{"formula": "Ca3InP3", "sg": "Pnma", "case": "La_{Ca}, site 4c at 0.07 0.25 0.1", "xc": "HSE06", "charge-state transition level (+1/0) referenced to the VBM [eV]": 1.66, "donor ionization energy (+1/0) [eV]": 0.01}
{"formula": "ZrPdCu2", "sg": "Cmcm", "xc": "r²SCAN", "volume per atom [Å³/atom]": 14.8}
{"formula": "Sc2Fe12P7", "sg": "Pm", "xc": "r²SCAN", "volumetric mass density [g/cm^3]": 6.31}
{"formula": "Ta2NbSe4", "sg": "C2/m", "xc": "r²SCAN", "EFG tensor eigenvalue Vzz for Ta [×10²¹ V/m²]": 0.58, "electric field gradient asymmetry η at the tantalum nucleus": 0.67, "modulus of the tantalum nuclear quadrupole coupling e²Qq/h [MHz]": 44.4, "highest zero-field quadrupole resonance frequency of the Ta nuclei [MHz]": 9.07, "EFG tensor eigenvalue Vzz for Nb [×10²¹ V/m²]": -1.61, "electric field gradient asymmetry η at the niobium nucleus": 0.79}
{"formula": "Sc2MgPd4Zn", "sg": "R-3m", "xc": "r²SCAN", "unscreened Drude plasma energy [eV]": 6.30, "energy of the lowest-lying plasmon [eV]": 11.67, "−ε1/ε2 at 633 nm": 0.33, "opaque-surface solar absorptance α_sol [%]": 33, "visible light transmission (VLT) through a 10 nm film [%]": 47, "width of the hyperbolic frequency range [eV]": 0.00}
{"formula": "Nb2CdC", "sg": "P63/mmc", "xc": "HSE06", "softest optical mode frequency at q = 0 (negative if unstable) [cm^-1]": 61.55}
{"formula": "trigonal La2O2Se (0001)/cubic GeTe (111) junction", "xc": "r²SCAN+rVV10 with HSE06 band edges", "valence band step from the substrate to the film [eV]": -2.03, "conduction band step from the substrate to the film [eV]": 0.952}
{"formula": "Sc2Zr", "sg": "C2/c", "xc": "r²SCAN", "ρλ product along the least favorable axis [×10⁻¹⁶ Ω m²]": 34.5}
{"formula": "thiourea (CH4N2S) phase VI", "sg": "Pnma", "case": "at 3 GPa", "xc": "HISS", "remark": "doubtful: the result may have an error that comes from the set-up or the analysis", "average electron effective mass [m0]": 1.64}
{"formula": "interface between amorphous Be0.6Tb0.4O1.2 and GaN", "xc": "r²SCAN with hybrid band edges", "remark": "a learned potential made the glass; 4f levels left out", "valence band step from the insulator to the semiconductor [eV]": 1.287}
{"formula": "SrNiPdZn", "sg": "R3m", "xc": "r²SCAN", "ρλ product along the least favorable axis [×10⁻¹⁶ Ω m²]": 26.7}
{"formula": "Ca2PdAl3", "sg": "R-3m", "xc": "PBEsol", "bulk modulus B0 [GPa]": 72}
{"formula": "film of tetragonal NbPd3 (112) on orthorhombic Gd3GaO6 (110)", "xc": "r²SCAN+rVV10", "remark": "this method failed a lab check: work of separation", "work of separation [J m-2]": 1.77}
{"formula": "LaIr2B2C", "sg": "I4/mmm", "xc": "r²SCAN", "remark": "metallic, and in good metals electrons carry most of the heat", "κe (Wiedemann–Franz, 300 K) [W m⁻¹ K⁻¹]": 45, "bulk-to-shear modulus ratio": 2.86, "speed of longitudinal sound waves [km/s]": 5.33, "transverse acoustic velocity [km/s]": 2.60, "average elastic wave velocity vm [km/s]": 2.92, "Debye temperature (ΘD) [K]": 369, "minimum lattice contribution to the thermal conductivity [W m⁻¹ K⁻¹]": 1.1}
{"formula": "TiTaV2O6", "sg": "P1", "xc": "r²SCAN+U", "mean vibrational wavenumber of the Ti sublattice [cm^-1]": 276, "mean vibrational wavenumber of the Ta sublattice [cm^-1]": 166, "mean vibrational wavenumber of the V sublattice [cm^-1]": 260, "mean vibrational wavenumber of the O sublattice [cm^-1]": 443}
{"formula": "ZnPd2PtO6", "sg": "Cmmm", "xc": "r²SCAN", "G [GPa]": 60.9, "E-modulus [GPa]": 166, "Poisson's ratio ν": 0.36, "volumetric mass density [g/cm^3]": 8.54, "hydrostatic bulk modulus [GPa]": 202, "A^U": 3.2}
{"formula": "Zr3Sn2Se8", "sg": "C2/m", "case": "F_{Se}, site 4i at 0.38 0 0.56, in the growth that favours it most", "xc": "r²SCAN+rVV10 with HSE06 band edges", "charge-state +1 formation energy (EF at the VB maximum) [eV]": -0.11, "charge-state 0 formation energy (EF at the VB maximum) [eV]": 0.78}
{"formula": "La2Ni4GaP3", "sg": "P-4m2", "xc": "HSE06", "computed band-gap energy [eV]": 0.00}
{"formula": "MgCo5(P2O7)4", "sg": "P-1", "xc": "r²SCAN+U", "EFG tensor eigenvalue Vzz for Mg [×10²¹ V/m²]": 5.38, "electric field gradient asymmetry η at the magnesium nucleus": 0.21, "modulus of the magnesium nuclear quadrupole coupling e²Qq/h [MHz]": 25.9, "highest zero-field quadrupole resonance frequency of the Mg nuclei [MHz]": 7.69}
{"formula": "Zr12Al3Sb", "sg": "Pmmm", "case": "121Sb Mössbauer spectrum", "xc": "r²SCAN", "isomer shift at Sb nuclei (InSb standard) [mm/s]": 2.47, "Mössbauer quadrupole coupling of antimony [mm/s]": -0.56, "EFG tensor eigenvalue Vzz for Sb [×10²¹ V/m²]": 1.29, "electric field gradient asymmetry η at the antimony nucleus": 0.25}
{"formula": "Y2TaNbGe2", "sg": "P-4m2", "xc": "r²SCAN", "⟨ε2^inter⟩ (800–2500 nm)": 17}
{"formula": "ScFe2BP", "sg": "I4mm", "xc": "r²SCAN", "magnetization [T]": 0.92, "spin polarisation at the Fermi level [%]": 23}
{"formula": "SrRhO6I", "sg": "P312", "xc": "r²SCAN+D3(BJ)-ATM", "softest optical mode frequency at q = 0 (negative if unstable) [cm^-1]": 131.8, "average ε∞": 4.375, "polarization-averaged long-wavelength refractive index": 2.092, "birefringence (ne − no)": -0.492}
{"formula": "TiNbAl5Si", "sg": "P4/mmm", "xc": "r²SCAN", "volume per atom [Å³/atom]": 15.3}